HSE06 hybrid DFT run on Zr2Al (space group Cmcm, orthorhombic) finished: unit cell volume = 245.7 Å³, number of atoms in the cell = 12, volume per atom = 20.47 Å³
r2SCAN meta-GGA run on Na2Cr3Hf4Si3O24 (space group P1, triclinic) finished: volume of the unit cell = 1130 Å³, number of formula units Z = 2, volume per atom = 15.69 Å³
DFT-LDA run on wolframite-type MgWO4 finished: unit cell volume (Z = 2) = 127.0 Å³
r2SCAN meta-GGA run on AgSe (space group P63/mmc) finished: unit cell volume (Z = 4) = 166.3 Å³
r2SCAN+rVV10 run on LiTl2CuSiTe4 (space group Ima2, orthorhombic) finished: volume of the unit cell = 1061 Å³, number of atoms in the cell = 36
WC run on MgLi2SnS4 (space group I-42m, tetragonal) finished: unit cell volume = 354.9 Å³, number of formula units Z = 2
r2SCAN+rVV10 run on Td-WTe2 finished: unit cell volume (Z = 4) = 316.1 Å³, volume per atom = 26.34 Å³
DFT (PBEsol) run on CuAg3O2 (space group C2/m) finished: unit cell volume (12 atoms) = 171.4 Å³
Stillinger-Weber (force field) run on Hg5SSe2Te2 (space group R3m, rhombohedral) finished: unit cell volume (hexagonal axes) = 886.5 Å³, number of formula units Z = 3
EAM (force field) run on Co4PdNi2 (space group Cm, monoclinic) finished: unit cell volume = 164.4 Å³, number of atoms in the cell = 14
r2SCAN0 run on α-PbAlO(BO3) finished: unit-cell volume (Z = 4) = 319.8 Å³
r2SCAN meta-GGA run on W7TeO24 (space group P1, triclinic) finished: volume of the unit cell = 414.7 Å³, number of formula units Z = 1, volume per atom = 12.96 Å³
r2SCAN+rVV10 run on Rb2TaBr4F2 (space group C2/m) finished: unit cell volume = 515.9 Å³, number of formula units Z = 2, volume per atom = 28.66 Å³
DFT (PBEsol) run on Fe (space group Fm-3m, cubic) (remark: doubtful) finished: cell volume V = 39.41 Å³, number of atoms in the cell = 4
PET-MAD-S 1.6 (machine-learned potential) run on YAl3N4 (space group Pm, monoclinic) finished: volume of the conventional unit cell = 97.37 Å³, number of formula units Z = 1
r2SCAN meta-GGA run on TiCdGa2 (space group P4/mmm, tetragonal) finished: unit cell volume = 66.73 Å³, number of atoms in the cell = 4
PBE+U run on NaAgMnF6 (space group P4_2nm, tetragonal) finished: volume of the unit cell = 263.7 Å³, number of atoms in the cell = 18
DFT (PBE) run on Cs2BeSiS4 (space group Imm2) finished: unit cell volume = 480.6 Å³, number of atoms in the cell = 16
r2SCAN meta-GGA run on Mo6C2H (space group P-31m) finished: unit-cell volume = 108.5 Å³, number of atoms in the cell = 9
r2SCAN meta-GGA run on ScNbCoRu (space group F-43m) finished: cell volume (Z = 4) = 248.5 Å³
DFT (PBEsol) run on Co2PtAl (space group Pmmm, orthorhombic) finished: unit cell volume (Z = 1) = 48.98 Å³
r2SCAN+rVV10 run on TaNi2 (space group I4/mmm, tetragonal) finished: cell volume V (6 atoms) = 76.68 Å³
DFT (PBEsol) run on NaAlSe2 (space group R-3m, rhombohedral) finished: volume of the unit cell (hexagonal axes, 12 atoms) = 249.9 Å³
r2SCAN meta-GGA run on Pt4SiB (space group C2/m) finished: unit cell volume (12 atoms) = 170.3 Å³
DFT (PBE) run on HfRuNiSi2 (space group I-4m2, tetragonal) finished: conventional cell volume (10 atoms) = 145.8 Å³
r2SCAN meta-GGA run on AuSn3 (space group Pm-3m) finished: unit cell volume = 97.75 Å³, number of atoms in the cell = 4, volume per atom = 24.44 Å³
PET-MAD-S 1.6 (machine-learned potential) run on w-AlN finished: volume of the unit cell = 41.63 Å³, number of atoms in the cell = 4
r2SCAN+rVV10 run on PaAsS4 (space group C2) finished: cell volume (12 atoms) = 303.5 Å³, volume per atom = 25.29 Å³
MACE-MPA-0 (machine-learned potential) run on In3P2As (space group P3m1, trigonal) finished: cell volume (6 atoms) = 165.8 Å³
MACE-MPA-0 (machine-learned potential) run on NiAs-type CrTe finished: cell volume V (Z = 2) = 93.35 Å³
DFT (PBEsol) run on Sr3Hf2SnO9 (space group P-3m1, trigonal) finished: volume of the unit cell (15 atoms) = 204.3 Å³
r2SCAN+rVV10 run on Mn3(PO4)2 (space group P21/c) finished: unit-cell volume (26 atoms) = 306.3 Å³, volume per atom = 11.78 Å³